With PBEsol+DMFT, we obtain for intermetallic La₃FeSn (space group P4mm) an electronic specific heat coefficient Cel/T of 8.835 mJ/(mol K²).
With DFT-r2SCAN, we obtain for intermetallic Sc₅IrAg₄ (space group P4/mmm) an E_above_hull of 26 meV/atom, a cohesive energy of 4.31 eV per atom, a density of states at the Fermi level of 0.71 per eV per atom, a bare Sommerfeld coefficient of 16.6 mJ/(mol K²), a mass density of 7.34 g/cm^3 and a formation energy with SOC of -0.433 eV per atom.
Calculations on Pd₂HfGe (palladium hafnium germanide) (space group Cmcm) with DFT-r2SCAN yield an E_above_hull of 97 meV/atom, a cohesive energy of 5.32 eV per atom, a density of states at the Fermi level of 0.57 per eV per atom, a bare Sommerfeld coefficient of 5.36 mJ/(mol K²), a mass density of 11.7 g/cm^3 and a formation energy with SOC of -0.708 eV per atom.
With DFT-r2SCAN, we obtain for intermetallic YCu₆Ga₄ (space group P-6m2) an E_above_hull of 47 meV/atom, a cohesive energy of 3.78 eV per atom, a density of states at the Fermi level of 0.31 per eV per atom, a bare Sommerfeld coefficient of 8.1 mJ/(mol K²) and a mass density of 7.73 g/cm^3.
With PBEsol+DMFT, we obtain for NbIr2Al6 (space group Fmmm) an electronic specific heat coefficient Cel/T of 17.802 mJ/(mol K²).
Calculations on AgIn with 2 of 10 Ag atoms replaced by Au with DFT-r2SCAN (remark: it fails the test of stability) yield a relative volume of formation of -2.89 %, an energy of formation ΔEf of -0.0499 eV/atom and an energy above the convex hull of competing phases of 0.080 eV/atom.
Calculations on V6CuAu (space group Pm-3) with PBEsol+DMFT yield an electronic specific heat coefficient Cel/T of 69.264 mJ/(mol K²).
With PBEsol+DMFT, we obtain for intermetallic TiVIr₆ (space group P-6m2) (under 20 GPa pressure) an electronic specific heat coefficient Cel/T of 9.976 mJ/(mol K²).
Calculations on C₈H₅KO₄ (space group Pca2₁) with r2SCAN+rVV10 yield a heat capacity Cv at 50 K of 47 J/(mol K), a heat capacity Cv at 100 K of 92 J/(mol K), a heat capacity Cv at 200 K of 146 J/(mol K), a heat capacity Cv at 298 K of 191 J/(mol K), a heat capacity Cv at 600 K of 299 J/(mol K) and a heat capacity Cv at 1000 K of 367 J/(mol K).
With PBEsol+DMFT, we obtain for LaMo2Si2N (space group I4/mmm) an electronic specific heat coefficient Cel/T of 6.198 mJ/(mol K²).
With DFT-r2SCAN, we obtain for Rb2K2Hg2O (space group C2/m) an E_above_hull of 60 meV/atom, a cohesive energy of 1.58 eV per atom, a density of states at the Fermi level of 0.28 per eV per atom, a bare Sommerfeld coefficient of 4.55 mJ/(mol K²), a mass density of 4.44 g/cm^3 and a formation energy with SOC of -0.591 eV per atom.
Calculations on SrMn(SeO4)2 (space group R-3) with r2SCAN+U yield a vibrational entropy at 50 K of 30 J/(mol K), a vibrational entropy at 100 K of 89 J/(mol K), a vibrational entropy at 200 K of 194 J/(mol K), a vibrational entropy at 298 K of 276 J/(mol K), a vibrational entropy at 600 K of 451 J/(mol K) and a vibrational entropy at 1000 K of 595 J/(mol K).
With DFT-r2SCAN, we obtain for Al₃CrS₆ (aluminum chromium sulfide) (space group R3) a heat capacity Cv at 50 K of 23 J/(mol K), a heat capacity Cv at 100 K of 92 J/(mol K), a heat capacity Cv at 200 K of 182 J/(mol K), a heat capacity Cv at 298 K of 215 J/(mol K), a heat capacity Cv at 600 K of 240 J/(mol K) and a heat capacity Cv at 1000 K of 246 J/(mol K).
With DFT-r2SCAN, we obtain for Pd2GaBi (space group Pmmn) an E_above_hull of 69 meV/atom, a cohesive energy of 3.75 eV per atom, a density of states at the Fermi level of 0.38 per eV per atom, a bare Sommerfeld coefficient of 3.56 mJ/(mol K²), a mass density of 10.59 g/cm^3 and a formation energy with SOC of -0.385 eV per atom.
Calculations on intermetallic RuRhPd₂ (space group R3m) with DFT-r2SCAN yield an E_above_hull of 70 meV/atom, a cohesive energy of 4.92 eV per atom, a density of states at the Fermi level of 1.45 per eV per atom, a bare Sommerfeld coefficient of 13.64 mJ/(mol K²) and a mass density of 12.13 g/cm^3.
With DFT-r2SCAN, we obtain for intermetallic BaSr₁₂Ag₆ (space group Im-3) an E_above_hull of 39 meV/atom, a cohesive energy of 2.30 eV per atom, a density of states at the Fermi level of 0.70 per eV per atom, a bare Sommerfeld coefficient of 31.5 mJ/(mol K²) and a mass density of 3.82 g/cm^3.